DFT results

| crystal | space group | theory | result |
|---|---|---|---|
| HfAl5 intermetallic | Cmmm, no. 65 | vdW-DF-cx | unit cell volume 202.4 Å³; number of formula units Z 2 |
| MgCd2Sn2Se5 (magnesium cadmium tin selenide) | R3m, no. 160 | PET-OMat-S (machine-learned potential) | unit cell volume (hexagonal axes) 744.4 Å³; number of formula units Z 3; volume per atom 24.81 Å³ |
| K2MgZnAu2Se4 | C222, no. 21 | MS1 | unit cell volume 548.9 Å³; number of atoms in the cell 20 |
| Ti4GaSn intermetallic | P-6m2, no. 187 | r²SCAN | unit cell volume 102.9 Å³; number of atoms in the cell 6 |